First-principles data

DFT (r2SCAN) run on CuSn4 (space group Ccce, #68), -2% [010] uniaxial strain (remark: doubtful) finished: energy relative to the unstrained cell = 3.160 meV/atom
DFT (r2SCAN) run on ScHf2Co9 (space group R-3m, #166) finished: theoretical band gap with spin-orbit coupling = 0.00 eV
DFT (r2SCAN) run on La2Ir2Cu (space group Immm, #71) finished: field gradient Vzz (La) = 8.54 ×10²¹ V/m², quadrupole coupling size (La) = 42.5 MHz, highest NQR line (La) = 9.11 MHz, field gradient Vzz (Cu) = 7.64 ×10²¹ V/m², field gradient's asymmetry (Cu) = 0.42
DFT (r2SCAN) run on VPd2 on ZnS(001) finished: interface energy = 1.01 J/m²
r2SCAN + spin-orbit coupling run on Ca2Ga2SiO6(OH)2 (space group I-42m), holes (remark: The holes are so heavy that they may hop rather than move in bands, which the calculation assumes) finished: highest power factor over relaxation time (300 K) = 7.0 ×10¹⁰ W/(m K² s), highest power factor over relaxation time (600 K) = 5.5 ×10¹⁰ W/(m K² s), highest power factor over relaxation time (900 K) = 4.8 ×10¹⁰ W/(m K² s)
DFT (LDA) run on palladium finished: mean linear thermal expansion coefficient at 300 K = 9.591 10⁻⁶/K, mean Grüneisen parameter at 300 K = 2.253 [expt.: linear thermal expansion coefficient = 11.76 10⁻⁶/K (313 K, forged), Grüneisen parameter = 2.2 (close-packed)]
DFT (r2SCAN) run on quicklime (space group P63/mmc, #194), (10-11) surface plane finished: surface energy = 1.37 J/m² [expt.: CaO (Fm-3m): mean surface energy = 1.31 J/m² (heat of solution)]
r2SCAN+D3(BJ) run on RuIrCuAl (space group P4mm), (110) surface, 8.1 Å film finished: surface energy = 2.65 J/m²
DFT (r2SCAN) run on ZnGeAsP (space group I-42d, #122), random-alloy phase finished: formation energy = -0.25 eV per atom
r2SCAN + spin-orbit coupling run on ordered CdTe0.5Se0.5 (space group R3m, #160) (remark: The undoped crystal's own electrons and holes change the coefficient by 10 μV/K or more up to 10¹⁸ per cm³ at 600 K and up to 10¹⁹ at 900 K, and the second set's often at heavier doping and lower temperature too. Those values, of which some even have their sign reversed, hang on the gap, and on giving electrons and holes the same relaxation time. r2SCAN usually makes a gap too narrow. HSE06 gives these bands a gap of 0.77 eV) finished: undoped Seebeck coefficient (a, 300 K) = -252 μV/K, undoped Seebeck coefficient (a, 600 K) = -156 μV/K, undoped Seebeck coefficient (a, 900 K) = -118 μV/K, undoped Seebeck coefficient (c, 300 K) = -746 μV/K, undoped Seebeck coefficient (c, 600 K) = -418 μV/K, undoped Seebeck coefficient (c, 900 K) = -307 μV/K
r2SCAN shifted to the HSE06 gap run on RbUO3F (space group P21/m, #11) finished: refractive index at long wavelengths = 1.87, electronic permittivity = 3.50, refractive index at 589 nm = 1.92, birefringence at long wavelengths = 0.092, birefringence at 589 nm = 0.064, Abbe number = 21
DFT (r2SCAN) run on Pd4AuAs (space group C2/m, #12) finished: volume = 15.7 Å³ per atom